r²SCAN run on Ta10Si6C in P-31m, trigonal finished: conventional cell volume (Z = 1) = 256.2 Å³, volume per atom = 15.07 Å³
r²SCAN run on La2CsBr5 in I4/mcm, tetragonal finished: conventional cell volume = 1107 Å³, number of formula units Z = 4, volume per atom = 34.60 Å³
r²SCAN run on V2WAl in Ama2 finished: conventional cell volume = 228.0 Å³, number of atoms in the cell = 16
GGA-PBEsol run on Si3GeO8 in P1, triclinic finished: conventional cell volume = 185.7 Å³, number of formula units Z = 1
r²SCAN run on Sc3InN2 in P63/mmc finished: conventional cell volume = 181.7 Å³, number of atoms in the cell = 12
LDA run on Sn6PdCs2 in P-62m, hexagonal finished: conventional cell volume = 306.4 Å³, number of atoms in the cell = 9
r²SCAN run on Hf3SnO8 in I-42m finished: conventional cell volume (24 atoms) = 269.2 Å³
GGA-PBEsol run on Ir3MnLa2P4 in P-4m2, tetragonal finished: conventional cell volume = 163.6 Å³, number of formula units Z = 1
r²SCAN run on NbHfN2 in P-6m2, hexagonal finished: conventional cell volume (Z = 1) = 44.44 Å³, volume per atom = 11.11 Å³
CHGNet 0.3.0 (machine-learned potential) run on NiEuSi2 in Cmcm, orthorhombic (remark: not the ground state) finished: conventional cell volume (16 atoms) = 278.1 Å³
GFN1-xTB (tight binding) run on ZrW3S6Se2 in Imm2, orthorhombic finished: conventional cell volume (24 atoms) = 442.3 Å³, volume per atom = 18.43 Å³
r²SCAN run on Zn7CoSe8 in F-43m finished: conventional cell volume (64 atoms) = 1448 Å³, volume per atom = 22.62 Å³